Simulation summary

Sr2Au3GaGe4 (space group No. 115) / DFT (r2SCAN) / permittivity at 633 nm (ε1) 0.07 / permittivity at 633 nm (ε2) 15
Sc3Hf3TiN8 (space group No. 166) / DFT (r2SCAN) / permittivity at 633 nm (ε1) 6.0 / permittivity at 633 nm (ε2) 0.72
Y2Pt4CuSb3 (space group No. 115) / DFT (r2SCAN) / permittivity at 633 nm (ε1) 2.3 / permittivity at 633 nm (ε2) 12
YScCS (space group No. 160) / DFT (r2SCAN) / permittivity at 633 nm (ε1) 11 / permittivity at 633 nm (ε2) 8.3
Mg5HfRh6 (space group No. 65) / DFT (r2SCAN) / permittivity at 633 nm (ε1) -3.5 / permittivity at 633 nm (ε2) 16
Pt7CuBi2Sb2 (space group No. 139) / DFT (r2SCAN) / permittivity at 633 nm (ε1) -11 / permittivity at 633 nm (ε2) 20
Ru2PdAl3 (space group No. 123) / DFT (r2SCAN) / permittivity at 633 nm (ε1) 2.3 / permittivity at 633 nm (ε2) 9.1
Ca2Cu5Zn4 (space group Fmmm) / DFT (r2SCAN) / permittivity at 633 nm (ε1) -14 / permittivity at 633 nm (ε2) 11